Calculations on Sc3Si4Bi3 in P2/m with r2SCAN+rVV10 yield a density of 6.33 g/cm³, an energy above competing phases of 64 meV/atom, a cohesive energy of 4.43 eV/atom and a states at Fermi level of 0.33 per eV per atom.